According to HSE06, elpasolite Cs2NaBiF6 has a unit cell volume of 792.0 Å³, a number of atoms in the cell of 40 and a volume per atom of 19.80 Å³.
At the r2SCAN level, NaVN2 (I-42d) shows a volume of the conventional unit cell of 215.0 Å³ and a number of formula units Z of 4.
According to PBEsol, CrMn$_{2}$Pd intermetallic (Fm-3m) (remark: doubtful) has a cell volume (Z = 4) of 210.2 Å³.
According to PET-OMat-S (machine-learned potential), Sc$_{2}$CS (P3m1) has a unit-cell volume of 80.51 Å³ and a number of atoms in the cell of 4.
At the HISS level, Zr$_{4}$PtNi intermetallic (P4/mmm) shows a unit cell volume of 115.3 Å³ and a number of formula units Z of 1.
According to r2SCAN, Sr2RuN3 (C2/c) has a unit cell volume (48 atoms) of 766.6 Å³.
According to r2SCAN+U, copper cobalt oxide (Cu$_{2}$Co$_{3}$O$_{4}$) (P2) has a volume of the conventional unit cell of 108.0 Å³ and a number of formula units Z of 1.
According to LDA, HfSSe (P3m1) has a conventional cell volume (Z = 1) of 66.03 Å³.
According to LDA, tantalum niobium carbide (TaNbC$_{2}$) (P4/mmm) has a unit cell volume of 42.98 Å³, a number of formula units Z of 1 and a volume per atom of 10.75 Å³.
According to MACE-MPA-0 (machine-learned potential), scandium sulfide (Sc$_{2}$S) (P6$_{3}$mc) has a conventional cell volume (Z = 2) of 125.1 Å³.
At the PBEsol level, Ca$_{2}$Cu$_{2}$AsSb (P-6m2) shows a unit cell volume of 125.9 Å³ and a number of atoms in the cell of 6.
According to r2SCAN, TaMoPt4 (Pmmm) has a conventional cell volume of 92.68 Å³, a number of formula units Z of 1 and a volume per atom of 15.45 Å³.
According to EAM (force field), Ni$_{2}$Al$_{5}$ intermetallic (I4/mmm) has a conventional cell volume of 188.3 Å³, a number of atoms in the cell of 14 and a volume per atom of 13.45 Å³.
According to PBEsol, sodium titanium oxide (Na$_{2}$TiO$_{3}$) (Imm2) has a cell volume V of 141.7 Å³, a number of formula units Z of 2 and a volume per atom of 11.81 Å³.
According to r2SCAN, erbium bismuth oxide (ErBi$_{3}$O$_{6}$) (R-3) has a conventional cell volume (hexagonal axes) of 1022 Å³ and a number of atoms in the cell of 60.
At the MACE-MPA-0 (machine-learned potential) level, FeGe$_{2}$SeTe$_{2}$ (C2/m) shows a volume of the unit cell (12 atoms) of 281.8 Å³.